DFT results

We ran DFT-r2SCAN on Zr2FeNiSb2 in I-42d (at 300 K) and found that its κ_L is 17 W/(m K), its k_L (no isotope scattering) is 18 W/(m K), its κ_ph with boundary scattering for 100 nm grains is 11 W/(m K), its thermal diffusivity due to phonons is 8.2 mm²/s, its isochoric heat capacity per unit volume is 2.05 MJ/(m³ K) and its heat-capacity-weighted relative anharmonic linewidth (% of phonon frequency) is 0.52.